First-principles data

According to DFT (r2SCAN), CaAu2In5 (space group Immm) has an energy above hull of 70 meV/atom, a cohesive energy of 2.99 eV/atom, a states at Fermi level of 0.30 per eV per atom, an unenhanced Sommerfeld coefficient of 5.68 mJ/(mol K²), a density of 8.71 g/cm³ and a formation energy with spin-orbit coupling of -0.387 eV/atom.
At the r2SCAN+rVV10 level, RbAgCmTe3 (space group Cmcm) shows an energy above hull of 58 meV/atom, a cohesive energy of 3.63 eV/atom, a states at Fermi level of 0.55 per eV per atom, an unenhanced Sommerfeld coefficient of 1.55 ×10⁻⁴ k_B/K per atom, a density of 6.74 g/cm³ and a net moment of 0.00 μB per formula unit.
At the r2SCAN+rVV10 level, InSnBi (space group R3m) shows an energy above hull of 111 meV/atom, a cohesive energy of 2.80 eV/atom, a states at Fermi level of 0.44 per eV per atom, an unenhanced Sommerfeld coefficient of 3.12 mJ/(mol K²), a density of 7.95 g/cm³ and a formation energy with spin-orbit coupling of 0.087 eV/atom.
At the DFT (r2SCAN) level, Sr3Mg7Pt4 (space group C2/m) shows an energy above hull of 34 meV/atom, a cohesive energy of 3.53 eV/atom, a states at Fermi level of 0.43 per eV per atom, an unenhanced Sommerfeld coefficient of 14.0 mJ/(mol K²), a density of 6.30 g/cm³ and a formation energy with spin-orbit coupling of -0.641 eV/atom.
At the DFT (r2SCAN) level, Ba2Au3 (space group R-3m) shows an energy above hull of 16 meV/atom, a cohesive energy of 3.66 eV/atom, a states at Fermi level of 0.54 per eV per atom, an unenhanced Sommerfeld coefficient of 6.30 mJ/(mol K²), a density of 8.96 g/cm³ and a formation energy with spin-orbit coupling of -0.770 eV/atom.
According to DFT (r2SCAN), Ta2VC2 (space group C2/m) has an energy above hull of 43 meV/atom, a cohesive energy of 7.81 eV/atom, a states at Fermi level of 0.39 per eV per atom, an unenhanced Sommerfeld coefficient of 4.60 mJ/(mol K²), a density of 12.05 g/cm³ and a formation energy with spin-orbit coupling of -0.644 eV/atom.
At the DFT (r2SCAN) level, Y3Mg7Pt4 (space group C2/m) shows an energy above hull of 55 meV/atom, a cohesive energy of 4.14 eV/atom, a states at Fermi level of 0.54 per eV per atom, an unenhanced Sommerfeld coefficient of 17.8 mJ/(mol K²), a density of 6.93 g/cm³ and a formation energy with spin-orbit coupling of -0.760 eV/atom.
At the DFT (r2SCAN) level, VCoNiIr (space group Pmmm) shows an energy above hull of 21 meV/atom, a cohesive energy of 5.59 eV/atom, a states at Fermi level of 0.46 per eV per atom, an unenhanced Sommerfeld coefficient of 4.32 mJ/(mol K²), a density of 12.45 g/cm³ and a formation energy with spin-orbit coupling of -0.300 eV/atom.
According to DFT (r2SCAN), Y2RhGa (space group P21/m) has an energy above hull of 43 meV/atom, a cohesive energy of 4.91 eV/atom, a states at Fermi level of 0.87 per eV per atom, an unenhanced Sommerfeld coefficient of 8.16 mJ/(mol K²) and a density of 6.46 g/cm³.
According to r2SCAN+rVV10, Ba4As (space group Cm) has an energy above hull of 50 meV/atom, a cohesive energy of 3.03 eV/atom, a states at Fermi level of 0.41 per eV per atom, an unenhanced Sommerfeld coefficient of 4.80 mJ/(mol K²) and a density of 4.15 g/cm³.
According to DFT (r2SCAN), Ti3CrCo2 (space group P4/mmm) has an energy above hull of 27 meV/atom, a cohesive energy of 4.74 eV/atom, a states at Fermi level of 0.61 per eV per atom, an unenhanced Sommerfeld coefficient of 8.58 mJ/(mol K²) and a density of 6.36 g/cm³.
At the DFT (r2SCAN) level, Y3Mg3Ir2Pd (space group P-62m) shows an energy above hull of 0.0 meV/atom, a cohesive energy of 4.69 eV/atom, a states at Fermi level of 0.62 per eV per atom, an unenhanced Sommerfeld coefficient of 13.14 mJ/(mol K²), a density of 7.38 g/cm³ and a formation energy with spin-orbit coupling of -0.699 eV/atom.
At the DFT (r2SCAN) level, Ca5Ag6In (space group Immm) shows an energy above hull of 80 meV/atom, a cohesive energy of 2.77 eV/atom, a states at Fermi level of 0.52 per eV per atom, an unenhanced Sommerfeld coefficient of 14.8 mJ/(mol K²) and a density of 5.56 g/cm³.
According to DFT (r2SCAN), Ni9ZnSi2 (space group P4/mmm) has an energy above hull of 9 meV/atom, a cohesive energy of 4.72 eV/atom, a states at Fermi level of 0.60 per eV per atom, an unenhanced Sommerfeld coefficient of 17.0 mJ/(mol K²) and a density of 8.47 g/cm³.
According to DFT (r2SCAN), Pd8In2Te (space group P4/mmm) has an energy above hull of 0.0 meV/atom, a cohesive energy of 4.09 eV/atom, a states at Fermi level of 0.27 per eV per atom, an unenhanced Sommerfeld coefficient of 7.0 mJ/(mol K²), a density of 10.79 g/cm³ and a formation energy with spin-orbit coupling of -0.464 eV/atom.
According to DFT (r2SCAN), SrIn2Ga (space group Amm2) has an energy above hull of 102 meV/atom, a cohesive energy of 2.77 eV/atom, a states at Fermi level of 0.33 per eV per atom, an unenhanced Sommerfeld coefficient of 3.08 mJ/(mol K²) and a density of 6.03 g/cm³.